Simulation summary

compound & functional & valence band step from Al$_{0.4375}$Ga$_{0.5625}$As to ZnSe [eV] & calculated band gap E$_g$ of ZnSe [eV] & calculated band gap E$_g$ of Al$_{0.4375}$Ga$_{0.5625}$As [eV] \\
\hline
junction between ZnSe and AlGaAs (43.75% Al), (110) orientation, at the in-plane lattice constant of GaAs & HSE06 + spin-orbit coupling & -0.777 & 2.318 & 1.921 \\